DFT results

tetragonal WSeBr4 [I4]
functional: r2SCAN+D4
potential well depth ΔE of the polar state: 152.5 meV/atom
polarization switching barrier: 152.5 meV/atom

cubic potassium silver iron fluoride (K2AgFeF6) [Fm-3m]
functional: r2SCAN+U
potential well depth ΔE of the polar state: 0.0 meV/atom
polarization switching barrier: 0.0 meV/atom